1. AuZnGa$_{2}$ in Cmcm, no. 63: DFT (PBEsol) unit cell volume (Z = 4) 274.3 Å³
2. SrF$_{2}$ in Pnma, no. 62: DFT (PBE) unit cell volume (Z = 4) 184.7 Å³, volume per atom 15.39 Å³
3. Au$_{2}$Ag$_{3}$ in R-3m, no. 166: EAM (force field) unit cell volume (hexagonal axes, Z = 3) 252.5 Å³, volume per atom 16.83 Å³
4. GaAlPAs in Cm, no. 8: DFT-LDA unit cell volume 170.4 Å³, number of formula units Z 2, volume per atom 21.30 Å³
5. Cs2PbCl6 in P-3m1: r2SCAN meta-GGA unit cell volume 289.4 Å³, number of formula units Z 1
6. Li$_{2}$SrGeTe$_{4}$ in I-42m, no. 121: r²SCAN+rVV10 unit-cell volume (16 atoms) 481.6 Å³, volume per atom 30.10 Å³
7. NaLiI$_{6}$O$_{16}$ in P-4, no. 81: r2SCAN meta-GGA conventional cell volume (24 atoms) 372.7 Å³, volume per atom 15.53 Å³
8. Mg$_{5}$ZnS$_{5}$Se in R3, no. 146: MACE-MPA-0 (machine-learned potential) volume of the unit cell (hexagonal axes, Z = 3) 838.6 Å³, volume per atom 23.29 Å³